| compound | case | method | remark | result |
|---|---|---|---|---|
| amorphous AlN | H on N's site, mean over sites | DFT-HSE06 | this method failed its lab check in oxides; a learned potential made the glass; only 2 of 6 sites gave a value | effective correlation energy U (charge 0) 2.25 eV |
| Al2SiO5 glass | interstitial nitrogen atom, mean of the individual site values | DFT-HSE06 | this method failed its lab check; a learned potential made the glass; HSE06 spreads holes too much in silica | effective correlation energy U (charge 0) 1.14 eV; effective correlation energy U (charge -1) 0.40 eV |
| CaMgSi2O6 glass | iron replacing magnesium, mean of the individual site values | DFT-HSE06 | this method failed its lab check; a learned potential made the glass; HSE06 spreads holes too much in silica; only 2 of 6 sites gave a value | effective correlation energy U (charge +1) 2.40 eV |
| Sc2O3 glass | electrons trapped by the film itself, mean of the individual site values | DFT-HSE06 | this method failed its lab check; a learned potential made the glass | effective correlation energy U (charge -1) 0.37 eV |
| Ta2O5 glass | sulfur replacing oxygen, mean of the individual site values | DFT-HSE06 | this method failed its lab check; a learned potential made the glass | effective correlation energy U (charge +1) -0.87 eV; effective correlation energy U (charge 0) 2.57 eV |
| Si2N2O glass | interstitial chlorine atom, mean of the individual site values | DFT-HSE06 | this method failed its lab check in oxides; a learned potential made the glass | effective correlation energy U (charge 0) -0.21 eV |